Calculated properties

Calculations on the Mg-Pd-Cu compound MgPd₃Cu₂ in P3̄m1 with r²SCAN-L yield a volume of the unit cell of 84.80 Å³ and a number of atoms in the cell of 6.

With SevenNet-l3i5 (machine-learned potential), we obtain for the Mg-Bi compound Mg₂Bi in P6/mmm (remark: doubtful: it relaxed to a cell whose proportions differ from the given one's by over 8%) a volume of the unit cell (Z = 1) of 79.25 Å³ and a volume per atom of 26.42 Å³.

Calculations on AsBiLa₄PSb in P2/m with DFT-PBEsol yield a volume of the unit cell (8 atoms) of 246.2 Å³.

Calculations on olivine cadmium orthogermanate with DFT (r2SCAN) yield a volume of the unit cell of 385.0 Å³ and a number of formula units Z of 4.

Calculations on 3R-MoSe2 in R3m with rVV10 yield a volume of the unit cell (hexagonal axes) of 191.7 Å³ and a number of atoms in the cell of 9.

Calculations on FeCo3PtNi3 in P-4m2 with EAM (force field) yield a volume of the unit cell of 90.74 Å³ and a number of formula units Z of 1.

With PBEsol+D3, we obtain for AsIn₃P₂ in I4̄m2 a volume of the unit cell of 315.6 Å³ and a number of atoms in the cell of 12.

With MS2, we obtain for SeTeZn₂ in Amm2 a volume of the unit cell of 176.4 Å³ and a number of formula units Z of 2.

Calculations on the Sc-Pt-In compound Sc₃PtIn₂ in P4/mmm with DFT (r2SCAN) yield a volume of the unit cell (Z = 1) of 125.2 Å³.

Calculations on the lanthanum platinum silicide La₂Pt₆Si in P3̄m1 with DFT (r2SCAN) yield a volume of the unit cell (9 atoms) of 168.8 Å³ and a volume per atom of 18.75 Å³.

Calculations on the lead tin selenide Pb₆SnSe₇ in R3̄m with DFT-PBEsol yield a volume of the unit cell (hexagonal axes) of 1180 Å³ and a number of formula units Z of 3.

Calculations on Ag₈AsRh₇S₁₆ in Cm with r²SCANh yield a volume of the unit cell of 1247 Å³, a number of atoms in the cell of 64 and a volume per atom of 19.49 Å³.

With AM05, we obtain for the Au-Ag-Zn compound Au₂AgZn in P4mm a volume of the unit cell of 64.09 Å³, a number of formula units Z of 1 and a volume per atom of 16.02 Å³.

Calculations on the Ni-Cu compound Ni₅Cu in P6̄m2 with DFT-PBEsol yield a volume of the unit cell of 63.23 Å³ and a number of atoms in the cell of 6.

Calculations on the zirconium gold arsenide Zr₄AuAs in P4/mcc with DFT-PBEsol yield a volume of the unit cell (12 atoms) of 238.6 Å³ and a volume per atom of 19.88 Å³.

Calculations on the V-Mo compound VMo in Fd3̄m with r²SCAN+D3(BJ)-ATM yield a volume of the unit cell of 228.4 Å³ and a number of formula units Z of 8.

Calculations on In2AlSb3 in P3m1 with DFT (LDA) yield a volume of the unit cell (Z = 1) of 190.1 Å³.

With SevenNet-0 (machine-learned potential), we obtain for BiAsSe in Pnma a volume of the unit cell of 321.6 Å³ and a number of formula units Z of 4.

Calculations on As₄B₂In₅Sb₃ in R3m with DFT-PBEsol yield a volume of the unit cell (hexagonal axes, Z = 3) of 1101 Å³ and a volume per atom of 26.21 Å³.

Calculations on Br₂CoI₃K₂ in P4̄ with r²SCAN+U yield a volume of the unit cell of 700.2 Å³ and a number of atoms in the cell of 16.

Calculations on GaInS₂Se in Cm with DFT (LDA) yield a volume of the unit cell of 235.7 Å³ and a number of formula units Z of 2.

Calculations on the Pd-Cu-Zn compound PdCu₂Zn₂ in R3̄m with DFT (r2SCAN) yield a volume of the unit cell (hexagonal axes) of 194.0 Å³ and a number of formula units Z of 3.

Calculations on the Mn-Rh-Ir compound MnRh₆Ir in P4/mmm with DFT (r2SCAN) yield a volume of the unit cell of 110.3 Å³ and a number of formula units Z of 1.

Calculations on Heusler TiNi2Ga in Fm-3m with PET-OMat-S (machine-learned potential) yield a volume of the unit cell of 203.5 Å³ and a number of formula units Z of 4.

Calculations on the Ni-Sn compound Ni₄Sn in R3̄m with DFT (r2SCAN) yield a volume of the unit cell (hexagonal axes) of 197.9 Å³, a number of formula units Z of 3 and a volume per atom of 13.19 Å³.

With r²SCAN+rVV10, we obtain for C₂H₈ClN₅O in P1̄ a volume of the unit cell of 312.9 Å³ and a number of formula units Z of 2.

With DFT (r2SCAN), we obtain for the Hf-Cu-In compound HfCuIn in P6̄2m a volume of the unit cell of 161.7 Å³ and a number of formula units Z of 3.

With PET-OMat-S (machine-learned potential), we obtain for Ti6Sn2O in Fm-3m a volume of the unit cell (Z = 4) of 584.8 Å³.

With DFT (r2SCAN), we obtain for the Nb-Zr-Cr compound Nb₂ZrCr in Cmmm a volume of the unit cell (8 atoms) of 140.6 Å³.

With DFT (r2SCAN), we obtain for the calcium chromium germanide CaCrGe₃ in P6₃/mmc a volume of the unit cell (Z = 2) of 188.4 Å³ and a volume per atom of 18.84 Å³.

With optB88-vdW, we obtain for AsLuSbY in R3m a volume of the unit cell (hexagonal axes, 12 atoms) of 314.9 Å³.

With MACE-MPA-0 (machine-learned potential), we obtain for Ni3Fe4 in I4/mmm a volume of the unit cell of 162.7 Å³ and a number of atoms in the cell of 14.